DFT results

tetragonal Cu8SnGe (P422) / HSE06 / unit-cell volume: 145.2 Å³ / number of formula units Z: 1
rhombohedral Ga5N2P2Sb (R3m) / PBEsol / conventional cell volume (hexagonal axes, Z = 3): 536.0 Å³
orthorhombic ZrNb3Ti2Ge4 (Amm2) / SevenNet-0 (machine-learned potential) / unit cell volume: 349.3 Å³ / number of atoms in the cell: 20
bcc K / PBE / cell volume V: 144.0 Å³ / number of atoms in the cell: 2
MgScAlHfO6 (R3) / PBEsol / cell volume (hexagonal axes, 30 atoms): 320.5 Å³
tetragonal Ag2Cu2O3 (I41/amd) / PBEsol (remark: doubtful) / volume of the conventional unit cell: 364.6 Å³ / number of formula units Z: 4
hexagonal WNi3 (P63/mmc) / PBEsol / cell volume: 92.33 Å³ / number of atoms in the cell: 8 / volume per atom: 11.54 Å³
rhombohedral Fe4Pd (R-3m) / r2SCAN / unit cell volume (hexagonal axes): 190.3 Å³ / number of atoms in the cell: 15
trigonal CsLiZrF6 (P312) / SevenNet-0 (machine-learned potential) / unit-cell volume: 175.9 Å³ / number of atoms in the cell: 9 / volume per atom: 19.55 Å³
hexagonal HfTiCSb (P-6m2) / HSE06 / unit cell volume: 127.6 Å³ / number of atoms in the cell: 8
monoclinic LiRh3O6 (P2/m) / r2SCAN / unit-cell volume (Z = 4): 451.2 Å³ / volume per atom: 11.28 Å³
orthorhombic YPt3Cu6Au3 (Imm2) / LDA / volume of the unit cell: 368.9 Å³ / number of atoms in the cell: 26 / volume per atom: 14.19 Å³
tetragonal Ag2HgGeS4 (I-4) / r²SCAN+rVV10 / unit cell volume: 365.1 Å³ / number of formula units Z: 2 / volume per atom: 22.82 Å³
tetragonal Nb4VRu (P4/mmm) / r²SCAN+SOC / cell volume: 98.87 Å³ / number of atoms in the cell: 6 / volume per atom: 16.48 Å³
rhombohedral Sr3Ta2O8 (R-3m) / HSE06 / volume of the conventional unit cell (hexagonal axes): 619.3 Å³ / number of formula units Z: 3
orthorhombic Ba4ZnCuH12 (Cmmm) / r2SCAN / volume of the conventional unit cell (36 atoms): 487.2 Å³
orthorhombic CsIn2Cl3 (Pmc21) / r²SCAN+rVV10 / unit cell volume (Z = 2): 391.0 Å³
rhombohedral Ba2CoSn (R3m) / BEEF-vdW / cell volume (hexagonal axes): 488.0 Å³ / number of atoms in the cell: 12
stishovite (SiO2) / PBE+D3(BJ) / unit-cell volume: 47.37 Å³ / number of formula units Z: 2
Ni12P5 (I4/m) / r2SCAN / unit-cell volume: 366.2 Å³ / number of formula units Z: 2 / volume per atom: 10.77 Å³
orthorhombic K2AgAu2 (Imm2) / r²SCAN+rVV10 / unit cell volume: 267.1 Å³ / number of formula units Z: 2 / volume per atom: 26.71 Å³
tetragonal InS (I4/mmm) / r²SCAN+rVV10 / unit cell volume: 176.2 Å³ / number of atoms in the cell: 8
trigonal RbNaThCl6 (P-31c) / r²SCAN+rVV10 / unit cell volume (18 atoms): 601.0 Å³
rhombohedral ordered Mg0.4Cd0.2Zn0.4O (R3m) / HSE06 / unit cell volume (hexagonal axes): 380.9 Å³ / number of atoms in the cell: 30